Simulation summary

Calculations on a neutral Ir vacancy in C15 ScIr2 [Fd-3m] (24-atom cell, Ir-rich) with PBEsol yield a ΔE_f of 2.1 eV.
Calculations on tetragonal BaOP2Ti2 [P4/mmm, No. 123] with r²SCAN, for the best-conducting or the mean polarisation (remark: above a zero of ε1 at 0.58 eV that is too damped to count) yield a lowest plasmon energy ħω_p (highest-conductivity or averaged polarization) of 11.43 eV.
Calculations on Ta5Mo2 [I4/mmm] with r²SCAN yield a calculated density of 15.08 g/cm3, a formation energy with respect to competing phases of 26 meV atom⁻¹, a cohesive energy per atom of 7.41 eV per atom and a density of states at the Fermi level of 0.97 per eV per atom.
Calculations on rhombohedral KSmTe2 [R-3m, No. 166] with PBE yield a heat of formation of -1.4 eV per atom.
With r²SCAN, we obtain for tetragonal Li2MgO4Si [I-4, No. 82] a m_e* of 0.51 m_e.
Calculations on tetragonal IrMgSn [P4/nmm, No. 129] with r²SCAN yield a heat of formation of -0.4 eV per atom.
With PBEsol, we obtain for cubic CaF3K [Pm-3m, No. 221] a lowest ω_opt(Γ) (< 0 if imaginary) of -38.14 cm-1.
With r²SCAN, we obtain for tetragonal H2K2Pt [I4/mmm, No. 139] a net spin moment of 0.0 Bohr magnetons per atom.